Crystal  Symmetry  System  Method  Result
LaZrSbO6  P312  -  PBEsol  elastic constant C33 145.9 GPa; elastic constant C44 56.61 GPa; Poisson's ratio (Hill average) 0.325; longitudinal speed of sound in a polycrystal 5.970 km/s; transverse speed of sound in a polycrystal 3.040 km/s; elastic Debye temperature 417.2 K
La$_{4}$Zn$_{2}$In  R-3m, rhombohedral  -  r2SCAN  elastic constant C33 80.67 GPa; elastic constant C44 5.27 GPa; Poisson's ratio (Hill average) 0.384; longitudinal speed of sound in a polycrystal 2.815 km/s; transverse speed of sound in a polycrystal 1.222 km/s; elastic Debye temperature 132.6 K
CsLuZnF$_{6}$  P312, trigonal  at the lattice parameters of CsScZnF$_{6}$  PBEsol  elastic constant C33 49.00 GPa; elastic constant C44 14.18 GPa; Poisson's ratio (Hill average) 0.377; longitudinal speed of sound in a polycrystal 3.436 km/s; transverse speed of sound in a polycrystal 1.527 km/s; elastic Debye temperature 194.2 K
α-Ti$_{3}$SiC$_{2}$  -  -  optB88-vdW  elastic constant C33 347 GPa; elastic constant C44 147 GPa; elastic constant C66 136 GPa
Sc$_{6}$Sn$_{2}$As  P-62m, hexagonal  -  PBEsol  elastic constant C33 94.42 GPa; elastic constant C44 56.64 GPa; Poisson's ratio (Hill average) 0.275; longitudinal speed of sound in a polycrystal 5.290 km/s; transverse speed of sound in a polycrystal 2.945 km/s; elastic Debye temperature 350.7 K
CaAl$_{2}$Cu$_{4}$  I4/mmm, tetragonal  -  PBEsol  elastic constant C33 207.4 GPa; elastic constant C44 42.82 GPa; Poisson's ratio (Hill average) 0.293; longitudinal speed of sound in a polycrystal 5.470 km/s; transverse speed of sound in a polycrystal 2.960 km/s; elastic Debye temperature 401.6 K